Simulation summary

QSGW with the vertex run on chernovite (yttrium arsenate) finished: bandgap Eg (QSGW + vertex) = 7.94 eV, smallest direct gap in vertex-corrected quasiparticle self-consistent GW = 7.94 eV
QSGW with the vertex run on In3GaSb4 (space group P-43m) finished: bandgap Eg (QSGW + vertex) = 0.40 eV, smallest direct gap in vertex-corrected quasiparticle self-consistent GW = 0.40 eV
QSGW with the vertex run on wurtzite aluminum nitride (space group P63mc, hexagonal) finished: bandgap Eg (QSGW + vertex) = 6.59 eV, smallest direct gap in vertex-corrected quasiparticle self-consistent GW = 6.59 eV; vs experiment: band gap 6.2 eV (wurtzite, 298 K), band gap 6.0 eV (hexagonal)
QSGW with the vertex run on orthorhombic CsLi2P (space group Pmmn, orthorhombic) finished: bandgap Eg (QSGW + vertex) = 2.11 eV, smallest direct gap in vertex-corrected quasiparticle self-consistent GW = 2.11 eV